First-principles data

| Formula | Symmetry | Case | Theory | Remark | Result |
|---|---|---|---|---|---|
| Li₃Mn₂ScSe₆ | C2/m | - | r²SCAN | - | nearest neighbours (Mn–Se) 2.60 Å; nearest neighbours (Li–Se) 2.68 Å; nearest neighbours (Sc–Se) 2.69 Å |
| Na2CaNbF8 | I-4m2 | - | r²SCAN | - | site moments (Nb) 0.56 μB |
| BaSn₃S₄ | R3̄m | - | r2SCAN+rVV10 | - | shear modulus 29 GPa; Young's modulus 75 GPa |
| Zr₆FeGa₂ | P6̄2m | - | r²SCAN | - | states at the Fermi level per eV per atom of its element (Zr 4d) 1.03; states at the Fermi level per eV per atom of its element (Fe 3d) 0.78; states at the Fermi level per eV per atom of its element (Ga 4s) 0.020; states at the Fermi level per eV per atom of its element (Ga 4p) 0.31 |
| Zr₂ReRh | P4/mmm | - | GGA-PBEsol | - | density of states within about 0.2 eV of the Fermi level 0.294 states/eV per atom; shear modulus (Hill average) 79.32 GPa; Young's modulus (Hill average) 209.7 GPa; elastic constant C11 333.7 GPa; elastic constant C12 138.4 GPa; elastic constant C13 124.5 GPa |
| YPd₂Ga | Pnma | - | r²SCAN | - | colour CIELAB (L*) 77; colour CIELAB (a*) 2; colour CIELAB (b*) 2; colour CIELAB (C*) 3 |
| Y₆SnSb₅ | C2/m | - | r2SCAN+rVV10 | - | states at the Fermi level per eV per atom of its element (Y 4d) 0.20; states at the Fermi level per eV per atom of its element (Sn 5s) 0.002; states at the Fermi level per eV per atom of its element (Sn 5p) 0.84; states at the Fermi level per eV per atom of its element (Sb 5s) 0.002; states at the Fermi level per eV per atom of its element (Sb 5p) 0.21 |
| SrMg₂Sb₂ | P3̄m1 | Sb interstitial | r2SCAN+rVV10 with HSE06 band edges | further charges may be stable | zero phonon line (hole capture at charge 0) 0.87 eV; relaxation energy (hole capture at charge 0) 0.37 eV; mean phonon energy (hole capture at charge 0) 20 meV; lower bound on the Huang Rhys factor (hole capture at charge 0) 19.0; classical barrier to nonradiative capture (hole capture at charge 0) 0.17 eV; emission peak if radiative (hole capture at charge 0) 0.50 eV |
| KLiCa2Cl6 | R3 | - | r2SCAN+rVV10 | - | hole mass (in the ab plane) 7.2 m_e; hole mass (along c) 7.4 m_e |
| AgVI3 | Pnma | - | r²SCAN | the magnetic order is undecided | largest atomic moment 2.69 μB; magnetisation 0.20 T; lead of parallel spins over the best other order 0.0 meV per magnetic atom |
| Ba3As14 | P21/c | - | r2SCAN+rVV10 | - | energy above hull 0.0 meV/atom; cohesive energy 3.48 eV/atom; density 5.12 g/cm³ |
| Y₃Sc | Cmcm | - | r²SCAN | - | field gradient Vzz (Sc) -0.10 ×10²¹ V/m²; field gradient's asymmetry (Sc) 0.33; quadrupole coupling size (Sc) 0.521 MHz; highest NQR line (Sc) 0.110 MHz |